First-principles data

cubic PtLi2Te (F-43m, No. 216) / r2SCAN+rVV10, for the best-conducting or the mean polarisation / lowest plasmon resonance energy (max-conductivity or avg. polarization) 5.48 eV
orthorhombic PtKSi (Pnma, No. 62), wavelength: 633, thickness: 10 / PBEsol, for the best-conducting or the mean polarisation (remark: above a zero of ε1 at 2.32 eV that is too damped to count) / lowest plasmon resonance energy (max-conductivity or avg. polarization) 8.96 eV
tetragonal WTa4Te2 (I4/mmm, No. 139) / r2SCAN+rVV10, for the best-conducting or the mean polarisation / lowest plasmon resonance energy (max-conductivity or avg. polarization) 21.18 eV
monoclinic Zr5Na2Se8 (C2/m, No. 12) / r2SCAN, for the best-conducting or the mean polarisation / lowest plasmon resonance energy (max-conductivity or avg. polarization) 1.98 eV